orthorhombic Si₂O₃S [Cmcm, no. 63] by r²SCAN+rVV10 => unit cell volume (Z = 4) 397.0 Å³, volume per atom 16.54 Å³
Cu2ZnHfS4 [I-4] by r2SCAN => unit cell volume (16 atoms) 315.2 Å³
β-cobalt by EAM (force field) => unit cell volume 44.68 Å³, number of atoms in the cell 4
monoclinic CaAu₂Al₃ [C2/m, no. 12] by r2SCAN => unit cell volume (Z = 6) 696.6 Å³
rhombohedral Gd₂Ru₃Pt [R-3m, no. 166] by r2SCAN (remark: doubtful) => unit cell volume (hexagonal axes, Z = 3) 326.4 Å³
monoclinic GaCl (gallium monochloride) [C2/m, no. 12] by LDA => unit cell volume (Z = 4) 193.2 Å³, volume per atom 24.15 Å³
monoclinic NiP₄O₁₁ (nickel ultraphosphate) [P2₁/c, no. 14] by r²SCAN+U => unit cell volume 817.9 Å³, number of formula units Z 4, volume per atom 12.78 Å³
tetragonal Ca₈Mn₅Ti₃O₂₄ [P4/mmm, no. 123] by r²SCAN+U => unit cell volume 431.2 Å³, number of atoms in the cell 40
hexagonal ZrCuSn [P6₃mc, no. 186] by r2SCAN => unit cell volume (6 atoms) 112.7 Å³
TiSnO4 [Cmm2] by r²SCAN+rVV10 => unit cell volume (12 atoms) 134.5 Å³
L12 VRh₃ by PET-OMAD-S (machine-learned potential) => unit cell volume 52.86 Å³, number of atoms in the cell 4
tetragonal Zr₂Rh₄Pt₂B [I4/mmm, no. 139] by r2SCAN => unit cell volume 263.9 Å³, number of atoms in the cell 18, volume per atom 14.66 Å³
orthorhombic TaHf₂NbC₄ [Pmmm, no. 47] by r2SCAN => unit cell volume 102.6 Å³, number of formula units Z 1
CsZn2P2 [I4/mmm] by r2SCAN => unit cell volume 238.3 Å³, number of atoms in the cell 10
hexagonal ordered Na₁.₅Li₁.₅Bi [P-6m2, no. 187] by PBE => unit cell volume (8 atoms) 214.4 Å³, volume per atom 26.80 Å³
BSiPN4 [R3] by PBEsol => unit cell volume (hexagonal axes) 248.5 Å³, number of atoms in the cell 21
tetragonal Al₂BiAs [I-42d, no. 122] by r2SCAN => unit cell volume 433.6 Å³, number of atoms in the cell 16, volume per atom 27.10 Å³
hexagonal KBa₆Ag₃Te₁₄ [P6₃/mcm, no. 193] by r²SCAN+rVV10 => unit cell volume 1659 Å³, number of atoms in the cell 48, volume per atom 34.57 Å³
corundum-type In2O3 [R-3c] by PBE => unit cell volume (hexagonal axes, 30 atoms) 394.7 Å³
orthorhombic CsO₂Cl [Cmcm, no. 63] by PET-OMat-S (machine-learned potential) => unit cell volume 398.9 Å³, number of atoms in the cell 16
CrB-type YGe by LDA => unit cell volume 171.3 Å³, number of formula units Z 4
anti-NiAs-type niobium nitride by HISS => unit cell volume (Z = 2) 41.48 Å³
orthorhombic Rb₆O₂ClBr [Cmmm, no. 65] by PBEsol => unit cell volume 625.5 Å³, number of formula units Z 2
tetragonal NaAgO [I4/mmm, no. 139] by r2SCAN => unit cell volume (24 atoms) 408.7 Å³